full-Heusler Ru₂VGe was studied in optB86b-vdW, where its volume of the unit cell equals 214.9 Å³, its number of atoms in the cell equals 16 and its volume per atom equals 13.43 Å³.
TaMo₅N₆ (tantalum molybdenum nitride) (space group P3m1) was studied in DFT-PBE, where its volume of the unit cell (12 atoms) equals 146.0 Å³.
the Fe-Co-Ni compound Fe₂Co₈Ni (space group C2/m) was studied in DFT-r2SCAN, where its volume of the unit cell (Z = 2) equals 241.6 Å³.
Within DFT-PBEsol, the Ru-Co-Ni compound RuCoNi (space group C2/m) is found to have a volume of the unit cell (Z = 4) of 136.5 Å³.
AlBN₂ (space group P3m1) was studied in DFT (LDA), where its volume of the unit cell (4 atoms) equals 31.87 Å³.
Within DFT-HSE06, Mg₂AgGaSeS₃ (space group Cm) is found to have a volume of the unit cell (16 atoms) of 368.2 Å³.
Within DFT-PBEsol, ZnSe (space group R3m) is found to have a volume of the unit cell (hexagonal axes) of 402.5 Å³, a number of atoms in the cell of 18 and a volume per atom of 22.36 Å³.
Within r²SCAN+rVV10, thallium hafnium bromide (space group Fm3̄m) is found to have a volume of the unit cell of 1128 Å³ and a number of formula units Z of 4.
In₃PSb₂ (space group P3̄m1) was studied in PET-MAD-S 1.6 (machine-learned potential), where its volume of the unit cell (Z = 1) equals 153.4 Å³.
Within rev-vdW-DF2, In₃B₃N₅P (space group P3m1) is found to have a volume of the unit cell of 137.2 Å³ and a number of atoms in the cell of 12.
the Sr-Rh compound Sr₅Rh (space group Pnma) was studied in DFT-r2SCAN, where its volume of the unit cell (Z = 4) equals 1043 Å³.
Within DFT-r2SCAN, Th5PSe4 (space group C2/m) is found to have a volume of the unit cell of 521.4 Å³ and a number of formula units Z of 2.
CoNiSi (space group Pnma) was studied in DFT-PBE, where its volume of the unit cell equals 130.5 Å³, its number of formula units Z equals 4 and its volume per atom equals 10.88 Å³.
Within r²SCAN+SOC, MgY₃N (magnesium yttrium nitride) (space group Pmmm) is found to have a volume of the unit cell of 118.6 Å³ and a number of formula units Z of 1.
Within DFT-r2SCAN, MnCo₃P₄ (manganese cobalt phosphide) (space group Pm) is found to have a volume of the unit cell of 90.72 Å³ and a number of atoms in the cell of 8.
Within MACE-MPA-0 (machine-learned potential), ScPd4ZnGa2 (space group P4/mmm) (remark: doubtful: it relaxed to a cell whose proportions differ from the given one's by over 8%) is found to have a volume of the unit cell of 124.1 Å³, a number of atoms in the cell of 8 and a volume per atom of 15.51 Å³.
MgYAg2 (space group Fm-3m) was studied in WC, where its volume of the unit cell equals 328.2 Å³ and its number of atoms in the cell equals 16.
Within DFT-PBEsol, Ag₂HgPbS₂Te₂ (space group C2) is found to have a volume of the unit cell (Z = 2) of 460.2 Å³.
Within DFT-PBE, HfTiO4 (space group P-4m2) is found to have a volume of the unit cell of 64.63 Å³ and a number of atoms in the cell of 6.
boron nitride (space group P6̄m2) was studied in rev-vdW-DF2, where its volume of the unit cell equals 35.65 Å³, its number of formula units Z equals 2 and its volume per atom equals 8.912 Å³.
Within DFT-r2SCAN, the Ba-Ag-Ga compound BaAg₅Ga₇ (space group Imm2) is found to have a volume of the unit cell (Z = 2) of 500.0 Å³ and a volume per atom of 19.23 Å³.
Within DFT-PBEsol, RbScS2 (space group R-3m) is found to have a volume of the unit cell (hexagonal axes, Z = 3) of 281.5 Å³ and a volume per atom of 23.45 Å³.
Within DFT-PBE, rock-salt lanthanum phosphide is found to have a volume of the unit cell of 221.3 Å³ and a number of formula units Z of 4.
Tl₂Ta₂O₇ (thallium tantalum oxide) (space group Fd3̄m) was studied in DFT-r2SCAN, where its volume of the unit cell (Z = 8) equals 1199 Å³ and its volume per atom equals 13.63 Å³.